Calculated properties

[r²SCAN] cubic strontium fluoride (#225), at 300 K: wavenumber below which modes carry 50% of the heat in a polycrystal with 100 nm grains = 108 cm⁻¹, wavenumber below which modes carry 90% of the heat in a polycrystal with 100 nm grains = 237 cm⁻¹
[r²SCAN+rVV10] Ac2GeCl2 (P-3m1), at 600 K: wavenumber below which modes carry 50% of the heat in a polycrystal with 100 nm grains = 43 cm⁻¹, wavenumber below which modes carry 90% of the heat in a polycrystal with 100 nm grains = 101 cm⁻¹
[r²SCAN] EuBi2O4I (P4/mmm), at 300 K: wavenumber below which modes carry 50% of the heat in a polycrystal with 100 nm grains = 74 cm⁻¹, wavenumber below which modes carry 90% of the heat in a polycrystal with 100 nm grains = 304 cm⁻¹
[r²SCAN] InHfTaO6 (#163), at 600 K: wavenumber below which modes carry 50% of the heat in a polycrystal with 100 nm grains = 82 cm⁻¹, wavenumber below which modes carry 90% of the heat in a polycrystal with 100 nm grains = 266 cm⁻¹
[r²SCAN] Sr2VN3 (#15), at 300 K: wavenumber below which modes carry 50% of the heat in a polycrystal with 100 nm grains = 90 cm⁻¹, wavenumber below which modes carry 90% of the heat in a polycrystal with 100 nm grains = 397 cm⁻¹
[r²SCAN] Zn2PtO4 (#74), at 600 K: wavenumber below which modes carry 50% of the heat in a polycrystal with 100 nm grains = 74 cm⁻¹, wavenumber below which modes carry 90% of the heat in a polycrystal with 100 nm grains = 231 cm⁻¹
[r²SCAN] BaCuTiS3 (#63), at 300 K: wavenumber below which modes carry 50% of the heat in a polycrystal with 100 nm grains = 70 cm⁻¹, wavenumber below which modes carry 90% of the heat in a polycrystal with 100 nm grains = 157 cm⁻¹
[r²SCAN] BiRuS (#14), at 300 K: wavenumber below which modes carry 50% of the heat in a polycrystal with 100 nm grains = 62 cm⁻¹, wavenumber below which modes carry 90% of the heat in a polycrystal with 100 nm grains = 112 cm⁻¹
[r²SCAN] Na4ScSbO6 (#5), at 600 K: wavenumber below which modes carry 50% of the heat in a polycrystal with 100 nm grains = 84 cm⁻¹, wavenumber below which modes carry 90% of the heat in a polycrystal with 100 nm grains = 280 cm⁻¹
[r²SCAN] SrLa2HfO6 (R3), at 300 K: wavenumber below which modes carry 50% of the heat in a polycrystal with 100 nm grains = 56 cm⁻¹, wavenumber below which modes carry 90% of the heat in a polycrystal with 100 nm grains = 150 cm⁻¹
[r²SCAN+rVV10] barium oxide (#194), at 300 K: wavenumber below which modes carry 50% of the heat in a polycrystal with 100 nm grains = 60 cm⁻¹, wavenumber below which modes carry 90% of the heat in a polycrystal with 100 nm grains = 184 cm⁻¹
[r²SCAN+rVV10] CdSbS2Br (#12), at 300 K: wavenumber below which modes carry 50% of the heat in a polycrystal with 100 nm grains = 44 cm⁻¹, wavenumber below which modes carry 90% of the heat in a polycrystal with 100 nm grains = 154 cm⁻¹
[r²SCAN] InAl2P3 (Cc), at 600 K: wavenumber below which modes carry 50% of the heat in a polycrystal with 100 nm grains = 72 cm⁻¹, wavenumber below which modes carry 90% of the heat in a polycrystal with 100 nm grains = 208 cm⁻¹
[r²SCAN] MgGaO(BO3) (Pnma), at 300 K: wavenumber below which modes carry 50% of the heat in a polycrystal with 100 nm grains = 114 cm⁻¹, wavenumber below which modes carry 90% of the heat in a polycrystal with 100 nm grains = 296 cm⁻¹
[r²SCAN] lanthanum zinc titanate (#14), at 300 K: wavenumber below which modes carry 50% of the heat in a polycrystal with 100 nm grains = 66 cm⁻¹, wavenumber below which modes carry 90% of the heat in a polycrystal with 100 nm grains = 224 cm⁻¹
[r²SCAN] BaGe2P2 (#105), at 600 K: wavenumber below which modes carry 50% of the heat in a polycrystal with 100 nm grains = 38 cm⁻¹, wavenumber below which modes carry 90% of the heat in a polycrystal with 100 nm grains = 108 cm⁻¹
[r²SCAN] KGd2CuS4 (Cmcm), at 300 K: wavenumber below which modes carry 50% of the heat in a polycrystal with 100 nm grains = 56 cm⁻¹, wavenumber below which modes carry 90% of the heat in a polycrystal with 100 nm grains = 103 cm⁻¹
[r²SCAN] yttrium aluminium monoclinic (YAM), at 600 K: wavenumber below which modes carry 50% of the heat in a polycrystal with 100 nm grains = 52 cm⁻¹, wavenumber below which modes carry 90% of the heat in a polycrystal with 100 nm grains = 255 cm⁻¹
[r²SCAN] Ga2SiSe (#122), at 300 K: wavenumber below which modes carry 50% of the heat in a polycrystal with 100 nm grains = 66 cm⁻¹, wavenumber below which modes carry 90% of the heat in a polycrystal with 100 nm grains = 142 cm⁻¹
[r²SCAN] KAlAs2O7 (#2), at 300 K: wavenumber below which modes carry 50% of the heat in a polycrystal with 100 nm grains = 112 cm⁻¹, wavenumber below which modes carry 90% of the heat in a polycrystal with 100 nm grains = 396 cm⁻¹
[r²SCAN] TiFe4Si3 (#123), at 300 K: wavenumber below which modes carry 50% of the heat in a polycrystal with 100 nm grains = 216 cm⁻¹, wavenumber below which modes carry 90% of the heat in a polycrystal with 100 nm grains = 331 cm⁻¹
[r²SCAN] strontium gallium tantalate (#12), at 600 K: wavenumber below which modes carry 50% of the heat in a polycrystal with 100 nm grains = 148 cm⁻¹
[r²SCAN] SrGa2P2 (#166), at 600 K: wavenumber below which modes carry 50% of the heat in a polycrystal with 100 nm grains = 86 cm⁻¹, wavenumber below which modes carry 90% of the heat in a polycrystal with 100 nm grains = 145 cm⁻¹
[r²SCAN] calcium scandate (#227), at 600 K: wavenumber below which modes carry 50% of the heat in a polycrystal with 100 nm grains = 103 cm⁻¹, wavenumber below which modes carry 90% of the heat in a polycrystal with 100 nm grains = 290 cm⁻¹